Calculated properties

Compound & Space group & Theory & Result \\
\hline
intermetallic HfZrCo & No. 46 & r²SCAN & magnitude of the Co spin magnetic moment with spin-orbit coupling 0.79 μ_B \\
CsLiPu2F8 & P2/m & r²SCAN & magnitude of the Pu spin magnetic moment with spin-orbit coupling 4.25 μ_B; net spin moment with SOC 9.71 μB per formula unit \\
barium iron neptunium oxide (Ba$_3$Fe$_2$NpO$_9$) & No. 164 & r²SCAN+U & magnitude of the Fe spin magnetic moment with spin-orbit coupling 3.87 μ_B; magnitude of the Np spin magnetic moment with spin-orbit coupling 1.08 μ_B \\
Ca2RhIr2 & Immm & r²SCAN & magnitude of the Rh spin magnetic moment with spin-orbit coupling 0.41 μ_B \\
potassium lithium plutonium oxide (KLiPu$_2$O$_4$) & No. 63 & r²SCAN & magnitude of the Pu spin magnetic moment with spin-orbit coupling 4.13 μ_B \\
sodium actinium plutonium selenide (Na$_3$Ac$_2$PuSe$_6$) & No. 12 & r²SCAN+rVV10 & magnitude of the Pu spin magnetic moment with spin-orbit coupling 4.67 μ_B; net spin moment with SOC 4.86 μB per formula unit \\
Cs2UCl6 & P-3m1 & r²SCAN+U & magnitude of the U spin magnetic moment with spin-orbit coupling 1.77 μ_B; net spin moment with SOC 1.90 μB per formula unit \\
Na3AmTa4O12 & Amm2 & r²SCAN & magnitude of the Am spin magnetic moment with spin-orbit coupling 5.94 μ_B; net spin moment with SOC 6.27 μB per formula unit \\
Cs2TlMoBr6 & Fm-3m & r²SCAN+U+rVV10 & magnitude of the Mo spin magnetic moment with spin-orbit coupling 2.32 μ_B \\
cesium silver mercury oxide (Cs$_8$Ag$_2$HgO) & No. 2 & r²SCAN & magnitude of the Hg spin magnetic moment with spin-orbit coupling 0.17 μ_B \\
yttrium chromium neptunium oxide (YCrNpO$_6$) & No. 163 & r²SCAN+U & magnitude of the Cr spin magnetic moment with spin-orbit coupling 2.37 μ_B; magnitude of the Np spin magnetic moment with spin-orbit coupling 1.09 μ_B; net spin moment with SOC 3.94 μB per formula unit \\
silver manganese tin chloride (Ag$_2$MnSnCl$_6$) & No. 148 & r²SCAN+U+rVV10 & magnitude of the Mn spin magnetic moment with spin-orbit coupling 4.49 μ_B \\
intermetallic Ta$_4$MoFe & No. 123 & r²SCAN & magnitude of the Fe spin magnetic moment with spin-orbit coupling 1.61 μ_B \\
manganese rhodium antimonide (Mn$_3$Rh$_4$Sb) & No. 139 & r²SCAN & magnitude of the Mn spin magnetic moment with spin-orbit coupling 3.97 μ_B; magnitude of the Rh spin magnetic moment with spin-orbit coupling 0.54 μ_B; net spin moment with SOC 14.09 μB per formula unit \\
CoSn2F6·6H2O & P-1 & r²SCAN+U+rVV10 & magnitude of the Co spin magnetic moment with spin-orbit coupling 2.63 μ_B; net spin moment with SOC 3.00 μB per formula unit \\
rubidium lead manganese bromide (RbPbMnBr$_5$) & No. 15 & r²SCAN+U+rVV10 & magnitude of the Mn spin magnetic moment with spin-orbit coupling 4.43 μ_B \\
lanthanum gallium americium oxide (La$_3$Ga$_4$AmO$_{12}$) & No. 6 & r²SCAN & magnitude of the Am spin magnetic moment with spin-orbit coupling 5.29 μ_B; net spin moment with SOC 5.83 μB per formula unit \\
zinc neptunium oxide (ZnNpO$_4$) & No. 65 & r²SCAN+U & magnitude of the Np spin magnetic moment with spin-orbit coupling 0.86 μ_B \\
intermetallic FeRh$_2$Ir$_8$ & No. 12 & r²SCAN & magnitude of the Fe spin magnetic moment with spin-orbit coupling 3.17 μ_B \\
filled skutterudite NaFe$_4$Sb$_{12}$ & - & r²SCAN & magnitude of the Fe spin magnetic moment with spin-orbit coupling 1.64 μ_B \\
radium tantalum vanadium oxide (Ra$_3$Ta$_2$VO$_9$) & No. 164 & r²SCAN+U & magnitude of the V spin magnetic moment with spin-orbit coupling 2.20 μ_B \\
cesium calcium neptunium sulfide (Cs$_2$Ca$_2$NpS$_6$) & No. 12 & r²SCAN+rVV10 & magnitude of the Np spin magnetic moment with spin-orbit coupling 1.48 μ_B \\
rubidium lead nickel fluoride (Rb$_3$PbNi$_2$F$_9$) & No. 164 & r²SCAN+U & magnitude of the Ni spin magnetic moment with spin-orbit coupling 1.73 μ_B \\
AcCoOsO6 & P312 & r²SCAN+U & magnitude of the Os spin magnetic moment with spin-orbit coupling 0.81 μ_B; net spin moment with SOC 1.91 μB per formula unit \\
Ni2Pd3Pt2 & C2/m & r²SCAN & magnitude of the Ni spin magnetic moment with spin-orbit coupling 1.13 μ_B; magnitude of the Pd spin magnetic moment with spin-orbit coupling 0.26 μ_B; magnitude of the Pt spin magnetic moment with spin-orbit coupling 0.37 μ_B; net spin moment with SOC 3.56 μB per formula unit \\
(NH4)2ReCl6 & Fm-3m & r²SCAN+rVV10 & magnitude of the Re spin magnetic moment with spin-orbit coupling 1.78 μ_B \\
VKRb$_{2}$I$_{6}$ & R$\bar{3}$ & r²SCAN+U+rVV10 & magnitude of the V spin magnetic moment with spin-orbit coupling 2.01 μ_B; net spin moment with SOC 2.01 μB per formula unit \\
barium tin vanadium fluoride (BaSn$_2$VF$_8$) & No. 2 & r²SCAN+U & magnitude of the V spin magnetic moment with spin-orbit coupling 2.27 μ_B; net spin moment with SOC 3.00 μB per formula unit \\
thallium manganese chloride (Tl$_5$MnCl$_8$) & No. 65 & r²SCAN+U+rVV10 & magnitude of the Mn spin magnetic moment with spin-orbit coupling 3.79 μ_B \\
intermetallic ZrRhIrAl & No. 216 & r²SCAN & magnitude of the Rh spin magnetic moment with spin-orbit coupling 0.34 μ_B; magnitude of the Ir spin magnetic moment with spin-orbit coupling 0.17 μ_B; net spin moment with SOC 0.53 μB per formula unit \\
KGdTeSe & R3m & r²SCAN+rVV10 & magnitude of the Gd spin magnetic moment with spin-orbit coupling 6.97 μ_B \\
titanium niobium telluride (TiNb$_3$Te$_6$) & No. 182 & r²SCAN+rVV10 & magnitude of the Ti spin magnetic moment with spin-orbit coupling 0.96 μ_B; net spin moment with SOC 1.07 μB per formula unit \\